According to DFT (r2SCAN), IrZnGa2 [No. 63] has a real part ε1 of the complex permittivity for 633 nm light of 4.4 and an imaginary dielectric function ε2(633 nm) of 17.

According to r2SCAN-L, W2Ag [Fmmm] has a volume per atom of 16.6 A^3/atom.

At the DFT (r2SCAN) level, YSc6S8 [No. 225] shows a G-modulus of 62.1 GPa, a Young's modulus of 152 GPa, a Poisson ratio (ν) of 0.22, a theoretical density of 3.57 g/cm^3, a modulus of hydrostatic compression of 90.0 GPa and an elastic anisotropy index Aᵁ of 0.41.

At the DFT (r2SCAN) level, Sr2Pt4In3Bi [P-4m2] shows a minimum platinum–indium bond distance d_min of 2.64 Å, a minimum platinum–bismuth bond distance d_min of 2.76 Å and a minimum strontium–platinum bond distance d_min of 3.42 Å.

According to DFT (PBEsol), calcium indium oxide (CaIn2O4) [No. 63] has an electron effective mass m* of 0.24 mₑ.

At the hybrid DFT (HSE06) level, Ca5P3 [No. 193] shows a calculated Eg of 0.00 eV.

According to DFT (r2SCAN), Na3Ca4(PO4)3(TeO3) [No. 173] has a Vzz(Te) of -46.7 ×10²¹ V/m² and an asymmetry parameter of the electric field gradient at Te of 0.00.

At the DFT (r2SCAN) level, Ca2IrPtAl4 [No. 38] shows a R at λ = 450 nm of 43 %, a R at λ = 550 nm of 48 %, a R at λ = 633 nm of 63 % and a R at λ = 650 nm of 64 %.

At the DFT (LDA) level, Pt2S2SeTe [No. 11] (under an applied pressure of 2 GPa) shows a D(E) averaged from about 0.4 eV below to about 0.4 eV above EF of 0.287 states/eV per atom.

According to r2SCAN shifted to the HSE06 gap, CsNaCeO3 [No. 11] has a long-wavelength refractive index of 1.81, an optical permittivity ε_opt of 3.29, an index of refraction at 589 nm of 1.86, a long-wavelength Δn of 0.126, a double refraction for 589 nm light of 0.143 and an Abbe number of 25.

At the DFT (r2SCAN) level, Y3Mn4Ge4 [Immm] shows a mean atoms-in-molecules (AIM) basin volume for Y of 15.8 Å3, a mean atoms-in-molecules (AIM) basin volume for Mn of 15.2 Å3 and a mean atoms-in-molecules (AIM) basin volume for Ge of 25.0 Å3.

At the DFT (r2SCAN) level, the (211) surface of HfFe4P2 [P42/mnm] shows a γ_surf of 1.72 J/m^2.

At the DFT (r2SCAN) level, La2Co [Pnma] shows a compression modulus of 40 GPa.

At the r2SCAN+rVV10 level, YSe(100) (Fm-3m) on top of PtSi(011) (Pnma) shows a W_sep of 1.90 J/m^2, a shortest nearest-neighbour distance across the interface of 2.72 Å and a Φ(YSe) − Φ(PtSi) of -2.29 eV.

According to DFT (r2SCAN), YMoAlC [No. 57] has a volume per atom of 16.5 A^3/atom.

According to r2SCAN+SOC, BaYAuTeSe2 [Cmcm] (remark: The undoped crystal's own electrons and holes change the coefficient by 10 μV/K or more up to 10¹⁸ per cm³ at 900 K, and the second set's often at heavier doping and lower temperature too. Those values hang on the gap, and on giving electrons and holes the same relaxation time. r2SCAN usually makes a gap too narrow. HSE06 gives these bands a gap of 1.43 eV) has an intrinsic carrier concentration at 600 K of 2.1e+15 cm⁻³ and an intrinsic carrier concentration at 900 K of 1.4e+17 cm⁻³.